{"compound": "Zr4Ta2C3", "space_group": "P3m1, trigonal", "method": "SevenNet-0 (machine-learned potential)", "lowest Γ-point phonon frequency excluding acoustic modes (imaginary reported as negative) [cm^-1]": 37.11}